formula; space group; functional; result
Sr2NbMoO6; #124; DFT (r2SCAN); "cell volume 258.8 Å³; number of atoms in the cell 20"
Sr2MgH6; #164; hybrid DFT (HSE06); volume of the conventional unit cell (9 atoms) 108.4 Å³
Li2BiNbO6; #148; PET-OMAD-S (machine-learned potential); unit cell volume (hexagonal axes, 30 atoms) 336.3 Å³
RbBi2; Fd-3m; optB88-vdW; unit cell volume (Z = 8) 889.4 Å³